Crystal	Symmetry	Theory	Result
monoclinic Zr3Co2Ga4	C2/m	r2SCAN	Zr 4d projected DOS at the Fermi level (states/eV per Zr atom) 0.67; Co 3d projected DOS at the Fermi level (states/eV per Co atom) 0.56; Ga 4s projected DOS at the Fermi level (states/eV per Ga atom) 0.011; Ga 4p projected DOS at the Fermi level (states/eV per Ga atom) 0.16
tetragonal MnRh2Ir	I4/mmm	r2SCAN	Mn 3d projected DOS at the Fermi level (states/eV per Mn atom) 0.51; Rh 4d projected DOS at the Fermi level (states/eV per Rh atom) 0.85; Ir 5d projected DOS at the Fermi level (states/eV per Ir atom) 0.96
monoclinic La3PtIn	C2/m	r2SCAN	La 5d projected DOS at the Fermi level (states/eV per La atom) 0.89; La 4f projected DOS at the Fermi level (states/eV per La atom) 0.10; Pt 5d projected DOS at the Fermi level (states/eV per Pt atom) 0.10; In 5s projected DOS at the Fermi level (states/eV per In atom) 0.051; In 5p projected DOS at the Fermi level (states/eV per In atom) 0.45
rhombohedral Ti5CO2N2	R-3m	r2SCAN	Ti 3d projected DOS at the Fermi level (states/eV per Ti atom) 0.89; C 2p projected DOS at the Fermi level (states/eV per C atom) 0.055; O 2p projected DOS at the Fermi level (states/eV per O atom) 0.11; N 2p projected DOS at the Fermi level (states/eV per N atom) 0.12
hexagonal PrCuPb	P6_3/mmc	r2SCAN	Pr 5d projected DOS at the Fermi level (states/eV per Pr atom) 0.49; Cu 3d projected DOS at the Fermi level (states/eV per Cu atom) 0.061; Pb 6s projected DOS at the Fermi level (states/eV per Pb atom) 0.005; Pb 6p projected DOS at the Fermi level (states/eV per Pb atom) 0.11
tetragonal ScTi2Al2	P4/mbm	r2SCAN	Sc 3d projected DOS at the Fermi level (states/eV per Sc atom) 1.16; Ti 3d projected DOS at the Fermi level (states/eV per Ti atom) 1.92; Al 3p projected DOS at the Fermi level (states/eV per Al atom) 0.18
monoclinic Mg4In2Ga3	C2/m	r2SCAN	In 5s projected DOS at the Fermi level (states/eV per In atom) 0.12; In 5p projected DOS at the Fermi level (states/eV per In atom) 0.38; Ga 4s projected DOS at the Fermi level (states/eV per Ga atom) 0.12; Ga 4p projected DOS at the Fermi level (states/eV per Ga atom) 0.42
body-centered tetragonal erbium rhodium boride	-	r2SCAN	Er 5d projected DOS at the Fermi level (states/eV per Er atom) 0.41; Rh 4d projected DOS at the Fermi level (states/eV per Rh atom) 0.70; B 2p projected DOS at the Fermi level (states/eV per B atom) 0.29
Ca3GaAlSi2	Imm2	r2SCAN	Ca 3d projected DOS at the Fermi level (states/eV per Ca atom) 0.27; Ga 4s projected DOS at the Fermi level (states/eV per Ga atom) 0.035; Ga 4p projected DOS at the Fermi level (states/eV per Ga atom) 0.21; Al 3p projected DOS at the Fermi level (states/eV per Al atom) 0.20; Si 3p projected DOS at the Fermi level (states/eV per Si atom) 0.14
ScHf3Te8	R-3m	r2SCAN+rVV10	Sc 3d projected DOS at the Fermi level (states/eV per Sc atom) 0.089; Hf 5d projected DOS at the Fermi level (states/eV per Hf atom) 0.11; Te 5s projected DOS at the Fermi level (states/eV per Te atom) 0.003; Te 5p projected DOS at the Fermi level (states/eV per Te atom) 0.27
hexagonal SrLaPt8B2	P6/mmm	r2SCAN	Sr 4d projected DOS at the Fermi level (states/eV per Sr atom) 0.11; La 5d projected DOS at the Fermi level (states/eV per La atom) 0.11; La 4f projected DOS at the Fermi level (states/eV per La atom) 0.025; Pt 5d projected DOS at the Fermi level (states/eV per Pt atom) 0.27; B 2p projected DOS at the Fermi level (states/eV per B atom) 0.13
tetragonal Ti3MoMn4	P4/mmm	r2SCAN	Ti 3d projected DOS at the Fermi level (states/eV per Ti atom) 0.34; Mo 4d projected DOS at the Fermi level (states/eV per Mo atom) 0.19; Mn 3d projected DOS at the Fermi level (states/eV per Mn atom) 0.50
tetragonal BaLa5S8	I-4	r2SCAN	Ba 5d projected DOS at the Fermi level (states/eV per Ba atom) 0.39; La 5d projected DOS at the Fermi level (states/eV per La atom) 1.10; La 4f projected DOS at the Fermi level (states/eV per La atom) 0.41; S 3p projected DOS at the Fermi level (states/eV per S atom) 0.066
rhombohedral Ba2SrZn2Ge2	R-3m	r2SCAN+rVV10	Ba 5d projected DOS at the Fermi level (states/eV per Ba atom) 0.87; Sr 4d projected DOS at the Fermi level (states/eV per Sr atom) 0.33; Zn 3d projected DOS at the Fermi level (states/eV per Zn atom) 0.003; Ge 4s projected DOS at the Fermi level (states/eV per Ge atom) 0.003; Ge 4p projected DOS at the Fermi level (states/eV per Ge atom) 0.087
tetragonal CrPd5Se	P4/mmm	r2SCAN	Cr 3d projected DOS at the Fermi level (states/eV per Cr atom) 1.84; Pd 4d projected DOS at the Fermi level (states/eV per Pd atom) 0.53; Se 4p projected DOS at the Fermi level (states/eV per Se atom) 0.57
Pd2Pt5Al	I4/mmm	r2SCAN	Pd 4d projected DOS at the Fermi level (states/eV per Pd atom) 0.92; Pt 5d projected DOS at the Fermi level (states/eV per Pt atom) 0.91; Al 3p projected DOS at the Fermi level (states/eV per Al atom) 0.073
CaCu4As3	P4/mmm	r2SCAN	Ca 3d projected DOS at the Fermi level (states/eV per Ca atom) 0.10; Cu 3d projected DOS at the Fermi level (states/eV per Cu atom) 0.15; As 4s projected DOS at the Fermi level (states/eV per As atom) 0.022; As 4p projected DOS at the Fermi level (states/eV per As atom) 0.40
orthorhombic VPd4Cu	Pmmm	r2SCAN	V 3d projected DOS at the Fermi level (states/eV per V atom) 1.34; Pd 4d projected DOS at the Fermi level (states/eV per Pd atom) 0.33; Cu 3d projected DOS at the Fermi level (states/eV per Cu atom) 0.19
trigonal YPd3Cu8	P3m1	r2SCAN	Y 4d projected DOS at the Fermi level (states/eV per Y atom) 0.61; Pd 4d projected DOS at the Fermi level (states/eV per Pd atom) 0.28; Cu 3d projected DOS at the Fermi level (states/eV per Cu atom) 0.11
Zr6Mn7	C2/m	r2SCAN	Zr 4d projected DOS at the Fermi level (states/eV per Zr atom) 0.91; Mn 3d projected DOS at the Fermi level (states/eV per Mn atom) 0.64
YAl2Ge	P4/mmm	r2SCAN	Y 4d projected DOS at the Fermi level (states/eV per Y atom) 0.37; Al 3p projected DOS at the Fermi level (states/eV per Al atom) 0.25; Ge 4s projected DOS at the Fermi level (states/eV per Ge atom) 0.077; Ge 4p projected DOS at the Fermi level (states/eV per Ge atom) 0.22
hexagonal LaRh6Si4	P-6m2	r2SCAN	La 5d projected DOS at the Fermi level (states/eV per La atom) 0.34; La 4f projected DOS at the Fermi level (states/eV per La atom) 0.043; Rh 4d projected DOS at the Fermi level (states/eV per Rh atom) 0.35; Si 3p projected DOS at the Fermi level (states/eV per Si atom) 0.14
monoclinic Sr2Ru3B5	C2	r2SCAN	Sr 4d projected DOS at the Fermi level (states/eV per Sr atom) 0.24; Ru 4d projected DOS at the Fermi level (states/eV per Ru atom) 0.39; B 2p projected DOS at the Fermi level (states/eV per B atom) 0.15
Mg4BiSbN	Cmcm	r2SCAN	Bi 6s projected DOS at the Fermi level (states/eV per Bi atom) 0.007; Bi 6p projected DOS at the Fermi level (states/eV per Bi atom) 1.22; Sb 5s projected DOS at the Fermi level (states/eV per Sb atom) 0.009; Sb 5p projected DOS at the Fermi level (states/eV per Sb atom) 1.06; N 2p projected DOS at the Fermi level (states/eV per N atom) 0.25
orthorhombic LaAu6In	Pmm2	r2SCAN	La 5d projected DOS at the Fermi level (states/eV per La atom) 0.72; La 4f projected DOS at the Fermi level (states/eV per La atom) 0.087; Au 5d projected DOS at the Fermi level (states/eV per Au atom) 0.081; In 5s projected DOS at the Fermi level (states/eV per In atom) 0.13; In 5p projected DOS at the Fermi level (states/eV per In atom) 0.42
tetragonal YPdPt4Al2	I4/mmm	r2SCAN	Y 4d projected DOS at the Fermi level (states/eV per Y atom) 0.20; Pd 4d projected DOS at the Fermi level (states/eV per Pd atom) 0.15; Pt 5d projected DOS at the Fermi level (states/eV per Pt atom) 0.13; Al 3p projected DOS at the Fermi level (states/eV per Al atom) 0.18
rhombohedral Pd3CuGa4	R3	r2SCAN	Pd 4d projected DOS at the Fermi level (states/eV per Pd atom) 0.12; Cu 3d projected DOS at the Fermi level (states/eV per Cu atom) 0.062; Ga 4s projected DOS at the Fermi level (states/eV per Ga atom) 0.056; Ga 4p projected DOS at the Fermi level (states/eV per Ga atom) 0.15
orthorhombic Ti6AgBi	Amm2	r2SCAN	Ti 3d projected DOS at the Fermi level (states/eV per Ti atom) 0.83; Ag 4d projected DOS at the Fermi level (states/eV per Ag atom) 0.086; Bi 6s projected DOS at the Fermi level (states/eV per Bi atom) 0.007; Bi 6p projected DOS at the Fermi level (states/eV per Bi atom) 0.068
tetragonal LaPdIn6	P4/mmm	r2SCAN	La 5d projected DOS at the Fermi level (states/eV per La atom) 0.41; La 4f projected DOS at the Fermi level (states/eV per La atom) 0.19; Pd 4d projected DOS at the Fermi level (states/eV per Pd atom) 0.12; In 5s projected DOS at the Fermi level (states/eV per In atom) 0.069; In 5p projected DOS at the Fermi level (states/eV per In atom) 0.20
Mg6NiPt5	Cmmm	r2SCAN	Ni 3d projected DOS at the Fermi level (states/eV per Ni atom) 0.31; Pt 5d projected DOS at the Fermi level (states/eV per Pt atom) 0.10
orthorhombic ScZrAu6	Pmm2	r2SCAN	Sc 3d projected DOS at the Fermi level (states/eV per Sc atom) 0.56; Zr 4d projected DOS at the Fermi level (states/eV per Zr atom) 0.97; Au 5d projected DOS at the Fermi level (states/eV per Au atom) 0.066
orthorhombic SrAgSn2	Cmcm	r2SCAN	Sr 4d projected DOS at the Fermi level (states/eV per Sr atom) 0.46; Ag 4d projected DOS at the Fermi level (states/eV per Ag atom) 0.067; Sn 5s projected DOS at the Fermi level (states/eV per Sn atom) 0.052; Sn 5p projected DOS at the Fermi level (states/eV per Sn atom) 0.42